DFT results

When PtAuF6 [P-1] is calculated with r2SCAN, the convex hull distance ΔE<sub>hull</sub> is 0.0 meV per atom, the cohesive energy is 3.11 eV atom⁻¹, the density is 7.52 g/cm³ and the formation energy with SOC is -1.332 eV atom⁻¹.
When CaBi<sub>2</sub>S<sub>2</sub>F<sub>4</sub> [I4/mmm] is calculated with r2SCAN, the convex hull distance ΔE<sub>hull</sub> is 22 meV per atom, the cohesive energy is 4.11 eV atom⁻¹, the density is 6.71 g/cm³ and the formation energy with SOC is -2.229 eV atom⁻¹.